Q: What does r²SCAN+rVV10 give for C9H18N2O4 [P21]?
A: The K0 is 11 GPa.

Q: What does DFT (r2SCAN) give for Eu₂ThH₈ [Immm, #71]?
A: The mh* (∥ b) is 11 m_0, the a-axis hole effective mass is 12 m_0 and the hole mass parallel to the c-axis is 35 m_0.

Q: What does r²SCAN and HSE06 give for Ca₂ScRuO₆ [P2₁/c, #14]?
A: The frequency of the most intense IR-active phonon is 530 cm⁻¹, the intensity of the strongest IR band is 1801 km/mol, the total infrared absorption intensity is 14514 km/mol and the maximum polar LO phonon wavenumber is 770 cm⁻¹.

Q: What does r²SCAN+rVV10 shifted to the HSE06 gap give for RbMgMnTe₃ [P2₁/m, #11]?
A: The index of refraction at 13° to the a-axis for a wavelength of 589 nm is 2.23, the index of refraction along b at a wavelength of 589 nm is 2.27 and the 589 nm refractive index for polarization 30° off the c-axis is 2.57.